Within r2SCAN+rVV10, monoclinic CsPdNpTe$_{3}$ (space group P2$_{1}$/m, #11) is found to have a magnetization M of 0.00 Bohr magnetons per atom.
orthorhombic Sc$_{3}$CoPt$_{2}$ (space group Cmmm, #65) was studied in r²SCAN, where its average volume per atom equals 17.1 Å3/atom.
Within r2SCAN+U, 4H-BaCrO3 (space group P63/mmc) is found to have a μ_0M_s of 0.36 T and a P(E$_{F}$) of 100 %.
Within GGA-PBEsol, Ga3ScO6 (space group R-3) is found to have a hole effective mass (harmonic mean over directions) of 1.832 m_e, a G$_{VRH}$ of 53.11 GPa, an E$_{VRH}$ of 145.4 GPa, a C$_{11}$ of 269.0 GPa and a C$_{12}$ of 164.7 GPa.